Simulation summary

crystal  space group  theory  remark  intrinsic carrier concentration n_i at T = 300 K [per cm³]  intrinsic carrier concentration n_i at T = 600 K [per cm³]  intrinsic carrier concentration n_i at T = 900 K [per cm³]
hexagonal Ba3As2P  No. 189  r²SCAN with spin–orbit coupling  The undoped crystal's own electrons and holes change the coefficient by 10 μV/K or more up to 10¹⁸ per cm³ at 600 K and up to 10²⁰ at 900 K, and the second set's often at heavier doping and lower temperature too. Those values, of which some even have their sign reversed, hang on the gap, and on giving electrons and holes the same relaxation time. r2SCAN usually makes a gap too narrow. HSE06 gives these bands a gap of 0.91 eV  1.8e+14  2.6e+17  4.3e+18